{"compound": "MgCdO2", "space_group": "Cm", "system": "interstitial Mg", "method": "r2SCAN with HSE06 band edges", "remark": "further charges may be stable", "(2+/+) level relative to the valence band maximum [eV]": 2.17, "(2+/+) level's depth below the conduction band minimum [eV]": 0.25, "(+/0) level relative to the valence band maximum [eV]": 2.36, "(+/0) level's depth below the conduction band minimum [eV]": 0.06}
{"compound": "diamond (C)", "system": "S-vacancy complex", "method": "r2SCAN", "remark": "at or just beyond a band edge in HSE06", "(+/0) level relative to the valence band maximum [eV]": -0.21}
{"compound": "BaO3Sr2", "space_group": "P-3m1, no. 164", "system": "N replacing O, Wyckoff position 2d (1/3, 2/3, 0.82)", "method": "r2SCAN with HSE06 band edges", "remark": "further charges may be stable", "(+/0) level relative to the valence band maximum [eV]": 1.28, "(+/0) level's depth below the conduction band minimum [eV]": 2.87}
{"compound": "AgInO8W2", "space_group": "P2/c, no. 13", "system": "Ag-on-In antisite defect", "method": "r2SCAN with HSE06 band edges", "remark": "further charges may be stable", "(-/2-) level relative to the valence band maximum [eV]": 1.25, "(-/2-) level's depth below the conduction band minimum [eV]": 2.27}
{"compound": "Cu2Te3Zr", "space_group": "C2/m, no. 12", "system": "I replacing Te, lattice site 4i, frac. coords [0.42, 0, 0.64]", "method": "HSE06", "(+/0) level relative to the valence band maximum [eV]": 0.24, "(+/0) level's depth below the conduction band minimum [eV]": 0.06}
{"compound": "CdInSbTe", "space_group": "R3m, no. 160", "system": "Li replacing Cd", "method": "HSE06", "(0/-) level relative to the valence band maximum [eV]": 0.03, "(0/-) level's depth below the conduction band minimum [eV]": 0.78}
{"compound": "amorphous Hf2Si2O5N2", "system": "Al on Hf's site, mean over sites", "method": "r2SCAN", "remark": "the same calculation in HSE06 failed its lab check in oxides; a learned potential made the glass", "(0/-) level relative to the valence band maximum [eV]": 0.31}
{"compound": "1T-SSeSn", "system": "Ni replacing Sn", "method": "r2SCAN+rVV10 with HSE06 band edges", "(2+/0) level relative to the valence band maximum [eV]": 0.19, "(2+/0) level's depth below the conduction band minimum [eV]": 1.44, "(0/-) level relative to the valence band maximum [eV]": 1.26, "(0/-) level's depth below the conduction band minimum [eV]": 0.36}
{"compound": "15R-SZn", "space_group": "R3m, no. 160", "system": "Ho replacing Zn, site 3a: 0 0 0.4", "method": "r2SCAN with HSE06 band edges", "remark": "4f levels left out", "(+/0) level relative to the valence band maximum [eV]": 3.38, "(+/0) level's depth below the conduction band minimum [eV]": 0.04, "(0/-) level relative to the valence band maximum [eV]": 3.40, "(0/-) level's depth below the conduction band minimum [eV]": 0.03}
{"compound": "AlInSb2", "space_group": "I-42d, no. 122", "system": "Mg replacing In", "method": "r2SCAN+rVV10 with HSE06 band edges", "(0/-) level relative to the valence band maximum [eV]": 0.03, "(0/-) level's depth below the conduction band minimum [eV]": 1.30}
{"compound": "As2BaSr2", "space_group": "P-3m1, no. 164", "system": "As vacancy", "method": "HSE06", "remark": "further charges may be stable", "(3+/2+) level relative to the valence band maximum [eV]": 0.01, "(3+/2+) level's depth below the conduction band minimum [eV]": 2.01, "(2+/+) level relative to the valence band maximum [eV]": 0.94, "(2+/+) level's depth below the conduction band minimum [eV]": 1.09}
{"compound": "O2SSc2", "space_group": "P6_3/mmc, no. 194", "system": "S vacancy", "method": "DD-RSH-CAM", "remark": "further charges may be stable", "(2+/+) level relative to the valence band maximum [eV]": 2.07, "(2+/+) level's depth below the conduction band minimum [eV]": 1.74, "(+/0) level relative to the valence band maximum [eV]": 2.75, "(+/0) level's depth below the conduction band minimum [eV]": 1.06}
{"compound": "α-PbO2-type GeO2", "space_group": "Pbcn", "system": "Ge vacancy", "method": "r2SCAN with HSE06 band edges", "remark": "further charges may be stable", "(3-/4-) level relative to the valence band maximum [eV]": 2.95, "(3-/4-) level's depth below the conduction band minimum [eV]": 1.03}
{"compound": "BiCs5Mo4O16", "space_group": "C2/c, no. 15", "system": "Bi vacancy", "method": "r2SCAN with HSE06 band edges", "remark": "further charges may be stable", "(2-/3-) level relative to the valence band maximum [eV]": 1.98, "(2-/3-) level's depth below the conduction band minimum [eV]": 2.89}
{"compound": "Pb(OH)Cl", "space_group": "C2/m", "system": "H vacancy", "method": "r2SCAN+rVV10 with HSE06 band edges", "remark": "further charges may be stable", "(0/-) level relative to the valence band maximum [eV]": 0.89, "(0/-) level's depth below the conduction band minimum [eV]": 2.90}
{"compound": "monoclinic HfO2", "space_group": "P2_1/c, no. 14", "system": "Hf vacancy paired with Zr replacing Hf", "method": "r2SCAN", "remark": "the host may rearrange around Zr_Hf–v_Hf(+1); a lower state of Zr_Hf–v_Hf(+1) may be missing; the host may rearrange around Zr_Hf–v_Hf(0)", "(+/0) level relative to the valence band maximum [eV]": -0.04}